Computed values

Compound  Space group  System  Method  Result
As2 Be1  C2/c  temperature: 300, mass of: Be, mass: 27.0  Boltzmann equation in PET-MAD, on a structure that the potential relaxed and DFT didn't, with Be's mass set to 27  relative coherence contribution to the lattice thermal conductivity at 300 K (BTE, machine-learned potential, mass of one element modified) 0.79 %; Γ$_{4ph}$/Γ$_{total}$ of heat-carrying modes (300 K, MLIP-based BTE, modified mass for one element) 6.4 %; phonon mean free path at 50% cumulative lattice thermal conductivity at 300 K (BTE, machine-learning potential, one element's mass changed) 205.6 nm; a-axis lattice thermal conductivity at 300 K (BTE, machine-learned potential, atomic mass of one element modified) 30.82 W m-1 K-1; BTE-calculated LTC along the b axis at 300 K using a machine-learned force field with one element assigned a different mass 30.44 W m-1 K-1; κ$_{lat}$,c (300 K, BTE, ML potential, mass substitution on one element) 24.91 W m-1 K-1
La1 Mg9 Zn3  C2/m  -  DFT-r2SCAN  enthalpy of formation -0.14 eV per atom
Ag1 Ca3 Pt2  Cmmm  -  DFT-r2SCAN  Ca 3d projected DOS at the Fermi level (states/eV per Ca atom) 0.23; Pt 5d projected DOS at the Fermi level (states/eV per Pt atom) 0.088; Ag 4d projected DOS at the Fermi level (states/eV per Ag atom) 0.019
HfB12  Fm-3m  -  PBEsol with spin–orbit coupling  intrinsic resistivity at 300 K 20.0 μΩ·cm